Simulation summary

At the r2SCAN+rVV10 level, r-boron nitride (R3m) shows an energy above hull of 0.0 meV/atom, a cohesive energy of 6.96 eV/atom and a density of 2.34 g/cm³. When it is measured, the density is 2.25 g/cm³ (rhombohedral). When BN (phase not stated) is measured, the cohesive energy is 6.68 eV per atom (heats of formation). According to r2SCAN+rVV10, AgTaCl6 (silver tantalum chloride) (R-3) has an energy above hull of 0.0 meV/atom, a cohesive energy of 3.83 eV/atom, a density of 4.33 g/cm³ and a formation energy with spin-orbit coupling of -1.408 eV/atom. At the r2SCAN level, K(F2)2(HF2) (C2/m) shows an energy above hull of 27 meV/atom, a cohesive energy of 2.27 eV/atom and a density of 2.12 g/cm³. According to r2SCAN+U, YVSbO6 (Cc) has an energy above hull of 66 meV/atom, a density of 5.34 g/cm³ and a formation energy with spin-orbit coupling of -2.611 eV/atom.